First-principles data

r²SCAN gives Sc2Fe4SiGeC2 in #38 a unit-cell volume of 245.0 Å³ and a number of formula units Z of 2. r²SCAN predicts that Hf3Pd5 in #123 has a unit-cell volume (8 atoms) of 136.8 Å³. PET-MAD-S 1.6 (machine-learned potential) predicts that Ta2Ir in #139 has a unit-cell volume of 101.4 Å³ and a number of formula units Z of 2. LAK gives CaAlLaGa in #216 a conventional cell volume (16 atoms) of 433.3 Å³. r²SCAN gives Ag2SnBr4Cl2 in I4/mmm a volume of the unit cell of 488.7 Å³, a number of atoms in the cell of 18 and a volume per atom of 27.15 Å³. r2SCAN+rVV10 gives CsGdGeS4 in P21 a unit cell volume (14 atoms) of 384.0 Å³. GGA-PBE predicts that U2Ti in P6/mmm has a volume of the unit cell (3 atoms) of 55.56 Å³. SevenNet-0 (machine-learned potential) gives MgCd3Pt6Si2 in #160 a unit-cell volume (hexagonal axes) of 605.4 Å³, a number of formula units Z of 3 and a volume per atom of 16.82 Å³. r2SCAN+rVV10 gives Hf2Fe2Cu in #15 a cell volume V of 297.2 Å³ and a number of formula units Z of 4. r²SCAN predicts that Na2OsZnC6N6 in #225 has a unit cell volume (64 atoms) of 1188 Å³. r²SCAN gives Zn2MoSiN4 in #6 a cell volume (16 atoms) of 165.6 Å³. r²SCAN gives Zr3FeSi3 in #12 a unit cell volume of 467.3 Å³, a number of formula units Z of 4 and a volume per atom of 16.69 Å³. PET-OMAD-S (machine-learned potential) gives SiGe in I-4m2 a unit cell volume of 66.51 Å³ and a number of atoms in the cell of 4. r²SCAN predicts that MgSc2O4 in #64 has a volume of the unit cell of 319.5 Å³ and a number of formula units Z of 4. rigid-ion Morse (force field) gives Zr3TiO8 in #8 a unit cell volume of 345.3 Å³ and a number of formula units Z of 2. HSE06 gives CdHg3SSeTe2 in #38 a unit cell volume of 500.8 Å³ and a number of formula units Z of 2.